Computed values

When electrons as charge carriers in YLaO$_2$Te (I4mm, #107) is calculated with HSE06 + SOC, the thermoelectric power at 600 K and a carrier density of 1e+18 cm⁻³ is -726 μV/K, the thermoelectric power at 600 K and a carrier density of 1e+19 cm⁻³ is -528 μV/K, the thermoelectric power at 600 K and a carrier density of 1e+20 cm⁻³ is -329 μV/K and the thermoelectric power at 600 K and a carrier density of 1e+21 cm⁻³ is -126 μV/K.